Q: What does r²SCAN+U give for alluaudite NaMnFe2(PO4)3?
A: The magnitude of the Mn quadrupole coupling constant is 23.5 MHz, the highest-frequency Mn NQR line is 6.41 MHz, the iron electric field gradient (Vzz) is 2.43 ×10²¹ V/m² and the Fe quadrupolar asymmetry parameter ηQ is 0.25.

Task: estimate the r2SCAN result for Cs4Mg3H10 (Cmce, orthorhombic).
Answer: elastic modulus c11 43.8 GPa, elastic modulus c12 10.5 GPa, elastic modulus c13 7.4 GPa, elastic modulus c22 39.2 GPa, elastic modulus c23 11.4 GPa and elastic modulus c33 44.0 GPa

Q: What does MACE-MPA-0 (machine-learned potential) give for PbWF6 (I4/m, tetragonal) (remark: doubtful; without LO-TO splitting)?
A: The highest Γ-point phonon frequency is 544 1/cm.

Task: estimate the r2SCAN result for the LaYS3 (10-1) surface (P2_1/m, monoclinic) (outermost layer S (out of LaS), subsurface S, Y, La (out of LaS) and S).
Answer: position of filled surface states above the valence band edge 0.34 eV and isotropic surface stress f (tensile positive) 0.5 N/m

Task: estimate the HSE06 result for Tl2MgCl2I2 (I4/mmm, tetragonal) (pressure: 1.5 GPa).
Answer: volume per atom 30.6 Å³ per atom

Task: estimate the r2SCAN result for Fe7B3 (P63mc).
Answer: net magnetization 1.61 μB per atom

Task: estimate the r2SCAN result for BaMgAg2V2O8 (P-3, trigonal).
Answer: volume per atom 13.5 Å³ per atom

Q: What does PBEsol give for AuVF6 (R-3, rhombohedral)?
A: The volume per atom is 14.1 Å³ per atom.

Task: estimate the r2SCAN result for CdGaAsS (R3m).
Answer: me* 0.07 m₀

Task: estimate the LDA result for VRu2Zn (P4/mmm, tetragonal).
Answer: D(E) averaged from about 0.2 eV below to about 0.2 eV above EF 0.699 states/eV per atom and mean Fermi speed 3.455 10⁵ m/s

Task: estimate the r2SCAN result for CrNiSi2 (Pnnm, orthorhombic).
Answer: density 5.66 g/cm³, decomposition energy (negative if stable) 103 meV/atom, cohesive energy 4.64 eV atom⁻¹ and D(EF) 0.49 per eV per atom

Q: What does r²SCAN+rVV10 give for Sr2CaSe3 (Immm, orthorhombic)?
A: The density of states effective mass for electrons is 0.95 m₀, the Nc at 300 K is 2.3e+19 cm^-3, the energy offset of the second conduction band from the first is 0.63 eV, the effective mass of holes is 0.80 m₀, the density of states effective mass of holes is 1.5 m₀ and the Nv at 300 K is 4.4e+19 cm^-3.

Q: What does r2SCAN give for RuAu2Zn5 (I4/mmm)?
A: The ruthenium electric field gradient (Vzz) is -1.47 ×10²¹ V/m², the Ru quadrupolar asymmetry parameter ηQ is 0.00, the magnitude of the Ru quadrupole coupling constant is 16.3 MHz and the highest-frequency Ru NQR line is 4.90 MHz.

Task: estimate the PBEsol result for FePTe (P2_1/c, monoclinic).
Answer: calculated band gap 0.76 eV

Q: What does r²SCAN+rVV10 with HSE06 band edges give for nitrogen on the tellurium site (N_Te) in ordered Cd0.5Zn0.5Te (I-42d, tetragonal) (under the most favorable growth conditions for the defect)?
A: The energy of formation for net charge +1 with the electron chemical potential at the VBM is 3.77 eV, the energy of formation for net charge 0 with the electron chemical potential at the VBM is 3.09 eV and the energy of formation for net charge -1 with the electron chemical potential at the VBM is 3.15 eV.

Task: estimate the SCAN result for GeSi8C (R3m) (-3% uniaxial strain along [11-20]).
Answer: D(E) averaged from about 0.2 eV below to about 0.2 eV above EF 0.054 states/eV per atom

Q: What does r²SCAN+rVV10 give for WS2(0001) grown on hexagonal CdSe(10-10)?
A: The work of separation is 0.26 J/m^2, the shortest film–substrate distance is 3.28 Å and the interface dipole potential is -0.25 eV.

Task: estimate the r2SCAN result for Ba8Rh3RuO16 (I4/mmm, tetragonal).
Answer: E_f -2.21 eV atom⁻¹

Task: estimate the r²SCAN+SOC result for p-type carriers in GeP3 (R-3m, rhombohedral) (remark: The undoped crystal's own electrons and holes change the coefficient by 10 μV/K or more up to 10²¹ per cm³ at 300 K, up to 10²¹ at 600 K and up to 10²¹ at 900 K, and the second set's often at heavier doping and lower temperature too. Those values hang on the overlap, and on giving electrons and holes the same relaxation time. r2SCAN can close a real gap. HSE06 gives these bands no gap).
Answer: S (600 K, doping 1e+18 cm⁻³) 6 μV/K, S (600 K, doping 1e+19 cm⁻³) 6 μV/K, S (600 K, doping 1e+20 cm⁻³) 6 μV/K and S (600 K, doping 1e+21 cm⁻³) 5 μV/K

Q: What does PBEsol give for Y2Cd3Si2 (C2/m)?
A: The volume per atom is 20.7 Å³ per atom.

Task: estimate the PBEsol result for Co3Ni2Cu2 (R3m, rhombohedral) (pressure: 6 GPa).
Answer: D(E) averaged from about 0.2 eV below to about 0.2 eV above EF 0.892 states/eV per atom, DOS spin polarization near EF -63.13 % and largest local magnetic moment (spin contribution) 1.589 μ_B

Task: estimate the PET-OMat-S (machine-learned potential) result for NaLi2LaSb2 (P-3m1, trigonal).
Answer: stiffness matrix element C44 31.73 GPa, Poisson's ratio (Hill) 0.188, polycrystalline longitudinal sound velocity 4.059 km s⁻¹, transverse sound velocity vt of the polycrystalline aggregate 2.515 km s⁻¹ and Debye characteristic temperature from elastic data 283.3 K

Task: estimate the r2SCAN result for Y2Mo3Ge4 (P2_1/c, monoclinic).
Answer: yttrium electric field gradient (Vzz) 2.37 ×10²¹ V/m² and Y quadrupolar asymmetry parameter ηQ 0.72

Task: estimate the r²SCAN+rVV10 with HSE06 band edges result for a praseodymium-on-antimony substitution in tetradymite-type Sb$_2$Te$_2$Se (R$\bar{3}$m) (at the chemical potential limit most favorable to the defect).
Answer: defect formation energy at mid-gap 0.89 eV

Task: estimate the HSE06 result for a (10-10)-oriented film of Zr6Ga2Al (slab thickness of about 13 Å, surface indexed in the ordered cell).
Answer: D(E) averaged from about 0.2 eV below to about 0.2 eV above EF 0.985 states/eV per atom

Task: estimate the r²SCAN+SOC result for SrMnAs2 (P4/nmm, tetragonal).
Answer: MAE/V 0.33 MJ/m³ and magnetocrystalline anisotropy energy 0.19 meV per magnetic atom

Task: estimate the r²SCAN+rVV10 result for Hf4SiTe5 (C2/m, monoclinic).
Answer: calculated band gap 0.00 eV

Task: estimate the r2SCAN result for CaCuZn2 (R3m, rhombohedral).
Answer: calcium electric field gradient (Vzz) -2.42 ×10²¹ V/m², Ca quadrupolar asymmetry parameter ηQ 0.00, magnitude of the Ca quadrupole coupling constant 2.39 MHz, highest-frequency Ca NQR line 0.511 MHz, copper electric field gradient (Vzz) 6.07 ×10²¹ V/m² and Cu quadrupolar asymmetry parameter ηQ 0.00

Q: What does r2SCAN give for PdSbSe (P2_13, cubic)?
A: The N(EF) including spin-orbit coupling is 0.42 per eV per atom.

Task: estimate the r²SCAN+rVV10 result for K2PtCl6(111) grown on Tl2PtCl6(111).
Answer: work of separation 0.368 J/m^2, shortest film–substrate distance 3.42 Å and interface dipole potential -0.294 eV

Q: What does r²SCAN+rVV10 give for TaW2Ga (P4/mmm, tetragonal)?
A: The E_f is 0.07 eV atom⁻¹.

Task: estimate the HISS result for the FeBi2F8 (010) surface (C2/m, monoclinic) (7.3 Å thick film).
Answer: conduction band minimum below the vacuum level 2.86 eV